Task: estimate the r²SCAN result for Ba3Sn2O7 in I4/mmm.
Answer: ρ_calc 6.81 g/cm³, formation energy ΔE_cp relative to the most competing phases -1 meV atom⁻¹ and atomization energy per atom 5.26 eV atom⁻¹

Task: estimate the r2SCAN+rVV10 result for C₁₈H₂₀N₂O₆S₂ in C2.
Answer: energy above the convex hull 233 meV atom⁻¹, atomization energy per atom 4.80 eV atom⁻¹ and ρ_calc 1.56 g/cm³

Q: What does r²SCAN give for LaMoFe₁₁ in Imm2?
A: The La 5d orbital occupancy per atom is 2.7, the occupied La 5d band centre relative to E_F is -2.40 eV, the La 4f orbital occupancy per atom is 0.2, the occupied La 4f band centre relative to E_F is -1.52 eV, the Mo 4d orbital occupancy per atom is 5.4 and the occupied Mo 4d band centre relative to E_F is -2.75 eV.

Task: estimate the r²SCAN result for Cu4Ge2Se3S3 in Pmm2 (Pmm2 order with 50% unlike pairs).
Answer: cell volume per atom 20.1 A^3/atom

Q: What does r2SCAN+U give for the (0001) surface of NiGeO₃ in R3̄ (outermost layer Ni, subsurface 3 O, from the bulk band edges)?
A: The CBM depth below vacuum is 2.06 eV.

Q: What does r²SCAN give for BaBi₆O₄(AsO₄)₄ in P1̄?
A: The Pugh's ductility index (B/G) is 1.80, the longitudinal sound velocity is 3.62 km/s, the S-wave velocity V_S is 2.04 km/s, the average speed of sound is 2.27 km/s, the Debye characteristic temperature is 274 K and the amorphous limit of the lattice thermal conductivity is 0.71 W/m·K.

Q: What does r2SCAN+rVV10 give for Zn₂PuBr₈ in C2/m?
A: The energy above the convex hull is 77 meV atom⁻¹, the atomization energy per atom is 2.91 eV atom⁻¹, the ρ_calc is 4.89 g/cm³ and the DFT+SOC formation energy is -1.203 eV atom⁻¹.

Task: estimate the the study of doping limits (r2SCAN, against HSE06's band edges) result for In₅SnSb₃Te in P1.
Answer: n-type doping limit below the CBM -0.33 eV and p-type pinning energy relative to the VBM 0.27 eV

Q: What does AM05 give for AlTe in Fm3̄m?
A: The cell volume per atom is 24.2 A^3/atom.

Q: What does r2SCAN+rVV10 give for the (001) surface of Nb₅AlSb₂ in I4/mcm?
A: The WF is 3.90 eV.

Task: estimate the r²SCAN result for InSe2O5F in C2221.
Answer: m_e*[010] 0.95 m₀, a-axis electron effective mass 1.6 m₀ and electron effective mass along c 2.6 m₀

Q: What does r2SCAN+rVV10 with HSE06 band edges give for hydrogen at an interstitial site in PtTeSe₄ in C2/m (in the growth that favours it most) (remark: further charges may be stable)?
A: The formation energy for E_F in the middle of the band gap is 1.00 eV.

Task: estimate the r²SCAN result for CaFeRhGe₂ in I4̄m2.
Answer: average Ca Bader charge 1.40 e, average Fe Bader charge 0.32 e, average Rh Bader charge -0.77 e and average Ge Bader charge -0.48 e

Q: What does vdW-DF-C09 give for Hf3Rh6Zn2Ga in Immm (remark: doubtful: it includes the strain energy of another functional's geometry)?
A: The ΔH_mix relative to HfRh₂Zn (Fm3̄m) and HfRh₂Ga (Fm3̄m) is -4.293 meV atom⁻¹.

Q: What does r²SCAN give for Ag₂GeSiS₄ in Pmn2₁?
A: The ε_inf is 7.30, the lattice contribution to the permittivity ε_latt is 15.2, the optical refractive index is 2.70, the optical anisotropy Δn is 0.560, the sub-gap reflectivity R is 0.211 and the electronic polarizability volume is 28.2 Å³ per formula unit.

Q: What does r²SCAN give for BeSiO₃ in R3̄?
A: The ρ_calc is 3.54 g/cm³, the formation energy ΔE_cp relative to the most competing phases is 259 meV atom⁻¹ and the atomization energy per atom is 6.15 eV atom⁻¹.

Task: estimate the r²SCAN result for Pt₂TiGa in Pmmn.
Answer: real relative permittivity (n² − k²) at 633 nm 3.7 and imaginary permittivity ε″ at 633 nm 23

Task: estimate the HSE result for the (001) surface of SrCu₂SiS₄ in I4̄2m (outermost layer half a layer of Cu, subsurface 2 S, from the bulk band edges).
Answer: surface ionization potential 5.68 eV

Q: What does LDA give for VPt₂S₆ in P3̄m1?
A: The magnetic moment per atom is 0.12 μ_B/atom.

Task: estimate the GGA-PBEsol result for InAl2BAs4 in R3m.
Answer: G_VRH 35.53 GPa, Young's modulus E in the Hill approximation 91.69 GPa, single-crystal elastic constant C11 115.2 GPa, single-crystal elastic constant C12 51.30 GPa, single-crystal elastic constant C13 41.37 GPa and single-crystal elastic constant C33 161.8 GPa

Task: estimate the OFR2 result for MgAu₅ in P6̄2m.
Answer: DOS near E_F (about ±0.2 eV) 0.270 states/eV per atom

Q: What does r²SCAN give for the 193Ir Mössbauer resonance in La₃Ir₃Ga₈ in Immm?
A: The average Mössbauer isomer shift (IS) referenced to iridium metal is -0.16 mm/s.

Task: estimate the r2SCAN+rVV10 result for Fm-3m Au(111) on Fm-3m PbSe(111) (remark: this method failed a lab check: work of separation).
Answer: work of separation 0.639 J/m2

Task: estimate the r2SCAN+U result for LiV₃O₃F₇ in P1.
Answer: energy above the convex hull 32 meV atom⁻¹ and ρ_calc 3.38 g/cm³